Computed values

## Hf2ZrFe3 in P4/mmm
r2SCAN results
abs(C_Q) for Zr: 0.916 MHz
highest Zr NQR frequency: 0.275 MHz

## ScZnGaSi in Pmmm
MACE-MPA-0 (machine-learned potential) results
V/N: 16.4 Å³/atom

## La3Ga2Sn2 in Immm
r2SCAN results
Ga 4p PDOS per atom integrated over occupied states: 2.2
Ga 4p-band center vs. E_F (occupied states): -2.64 eV
Sn 5s PDOS per atom integrated over occupied states: 1.2
Sn 5s-band center vs. E_F (occupied states): -7.51 eV
Sn 5p PDOS per atom integrated over occupied states: 2.8
Sn 5p-band center vs. E_F (occupied states): -2.22 eV

## Y3In3TiS8 in R-3m
r2SCAN+rVV10 results
average Bader volume of Y: 14.3 Å^3
average Bader volume of In: 27.0 Å^3
average Bader volume of Ti: 9.4 Å^3
average Bader volume of S: 29.4 Å^3

## RbCu3S2 in P-3m1
r2SCAN+rVV10 results
ρ: 3.94 g/cm3
energy relative to competing phases: 20 meV per atom
E_coh per atom: 3.80 eV/atom

## TaNiCu in P-6m2
r2SCAN results
lightness in the CIE L*a*b* color space: 81
colour parameter a*: 0.00
yellowness (b*): -1
colour coordinate C* (CIELAB): 1

## ordered YIr2Sn0.5Ge1.5 in P-4m2, tin-119 Mössbauer spectra
r2SCAN results
isomer shift (IS) at the Sn site relative to CaSnO3 or SnO2: 1.43 mm/s
Sn quadrupole splitting: 0.81 mm/s
electric field gradient (EFG) V_zz at tin nuclei: -9.78 ×10²¹ V/m²
η_Q(Sn): 0.00

## SnC8Si3 in P3m1
mBEEF results
remark: doubtful: it includes the strain energy of another functional's geometry
ΔH_f: 0.56 eV/atom

## Rb2MnI4 in I4/mmm, (001) biaxial strain, ε_∥ = -2.25%, ε_⊥ = 0
HSE06 results
net spin moment: 0.00 μ_B/atom

## InAlP2 in P-4m2, +1% biaxial strain in the (110) plane
PBEsol on HSE06 bands with spin–orbit coupling results
μ_n (directional avg., T = 300 K): 308.9 cm²/(V s)
mean μ_e in the strained plane at room temperature: 386.9 cm²/(V s)
directionally averaged hole mobility at room temperature: 246.8 cm²/(V s)
300 K average hole mobility in the plane of the applied strain: 210.6 cm²/(V s)
hole mobility μ_h normal to the plane of strain at room temperature: 319.1 cm²/(V s)
lab value: Al0.5In0.5P (alloy, F-43m): electron mobility = 400 cm²/(V s) (1e+17 carriers per cm³, 300 K, n-type, Se-doped)

## Co4Ni4Pt5 in I4/m
r2SCAN results
ΔH_f: -0.08 eV/atom

## ordered CdSnAs0.5P1.5 in C2, mobile holes (h⁺)
r2SCAN with spin–orbit coupling results
remark: The undoped crystal's own electrons and holes change the coefficient by 10 μV/K or more up to 10¹⁸ per cm³ at 900 K, and the second set's often at heavier doping and lower temperature too. Those values hang on the gap, and on giving electrons and holes the same relaxation time. r2SCAN usually makes a gap too narrow. HSE06 gives these bands a gap of 0.99 eV
thermoelectric power at 600 K and a carrier density of 1e+18 cm⁻³: 581 uV/K
thermoelectric power at 600 K and a carrier density of 1e+19 cm⁻³: 391 uV/K
thermoelectric power at 600 K and a carrier density of 1e+20 cm⁻³: 218 uV/K
thermoelectric power at 600 K and a carrier density of 1e+21 cm⁻³: 90 uV/K

## ordered In0.6Ga0.4N in Imm2
r2SCAN results
lowest zone-center optical phonon frequency (negative if imaginary): 83.42 1/cm
directionally averaged lattice thermal conductivity κ_L at room temperature: 59.05 W/m-K
isotropic average of the lattice thermal conductivity tensor at room temperature in the absence of isotopic disorder: 61.35 W/m-K

## HfNi5Sb in P4/mmm
r2SCAN results
mean Bader charge on hafnium atoms: 1.60 e
mean Bader charge on nickel atoms: -0.35 e
mean Bader charge on antimony atoms: 0.14 e

## LaPd2Zn2 in I4/mmm
r2SCAN results
NN Pd–Zn separation: 2.55 Å
NN La–Pd separation: 3.22 Å

## Fe3Pt4In in Pmmm
HISS results
net spin moment: 1.35 μ_B/atom

## BaAuGa2Al in I-4m2
HSE06 results
V/N: 22.6 Å³/atom

## C15 HfV2 in Fd-3m
B3LYP results
remark: in its own antiferromagnetic order
net spin moment: 0.00 μ_B/atom

## Bi2SbS4Br in C2/m
r2SCAN+rVV10 results
effective mass of electrons along the crystallographic b axis: 0.13 m₀
electron effective mass at 3° from the a axis: 0.16 m₀
m_e* at 3° from the ab-plane normal: 0.32 m₀

## CaCuSn2 in Cmcm
r2SCAN results
unscreened plasma frequency: 4.71 eV
RMS Fermi velocity: 8.05 ×10⁵ m/s
bulk resistivity × electron mean free path: 18.8 ×10⁻¹⁶ Ω m²
smallest intraband plasma frequency: 4.27 eV
maximum plasma frequency: 5.42 eV
product of resistivity and electron mean free path along the most favourable axis: 14.9 ×10⁻¹⁶ Ω m²

## NiPd3Si4 in P2_1/m, dilute solid solution of arsenic
r2SCAN results
remark: it replaces Si
dissolution enthalpy under solute-saturated conditions: 0.85 eV
misfit volume ΔV: 3.5 Å³ per solute atom

## Cu2Ga2TeS3 in C2, at 600 K
r2SCAN results
median phonon mean free path for heat conduction: 83 nm
thermal-conductivity-weighted median phonon group velocity: 2.6 km s⁻¹
median phonon scattering time for heat-carrying modes: 28 ps

## YMn2AlC in Cmcm
r2SCAN results
average Bader volume of Y: 14.8 Å^3
average Bader volume of Mn: 16.8 Å^3
average Bader volume of Al: 12.9 Å^3
average Bader volume of C: 15.4 Å^3

## Na6MgS4 in P63mc, Al on Mg's site, in the growth that favours it most
r2SCAN with HSE06 band edges results
formation energy (E_F = E_g/2): -0.77 eV